Compound; Symmetry; Functional; Result
RbMnNpBr6 (rubidium manganese neptunium bromide); No. 163; r²SCAN+U; "E_hull 37 meV/atom; mass density 4.11 g/cc"
LaMgGeBr; R-3m; r²SCAN+rVV10; "E_hull 0.0 meV/atom; cohesive energy of the solid 4.15 eV/atom; mass density 4.56 g/cc"
Hg3HfO2F6; No. 166; r²SCAN+rVV10; "E_hull 16 meV/atom; cohesive energy of the solid 3.94 eV/atom; mass density 8.68 g/cc; formation energy with SOC -2.269 eV/atom"
RbHTe; No. 38; r²SCAN+rVV10; "E_hull 10 meV/atom; cohesive energy of the solid 2.57 eV/atom; mass density 3.79 g/cc; formation energy with SOC -0.677 eV/atom"